DFT results

formula	symmetry	functional	result
Ba2Sb3AsBi2	P1, triclinic	DFT-r2SCAN	cell volume 290.0 Å³; number of atoms in the cell 8
CaZn3O4	Pm-3m, cubic	PET-OMAD-S (machine-learned potential)	cell volume 85.52 Å³; number of formula units Z 1
Si2C3H6Cl4	P-1, triclinic	r²SCAN+rVV10	cell volume (Z = 2) 460.5 Å³
V2Mo2O11	P21/m	DFT-r2SCAN	cell volume (Z = 2) 379.2 Å³
Ni6TeSe7	Cm, monoclinic	r²SCAN+rVV10	cell volume 494.6 Å³; number of atoms in the cell 28; volume per atom 17.66 Å³
Na2SiB3	R-3m, rhombohedral	DFT-r2SCAN	cell volume (hexagonal axes, 36 atoms) 530.3 Å³
AgF2	Pbcn	PET-MAD-S 1.6 (machine-learned potential)	cell volume (Z = 8) 325.0 Å³
LaYMgAg	F-43m, cubic	DFT-r2SCAN	cell volume (Z = 4) 443.8 Å³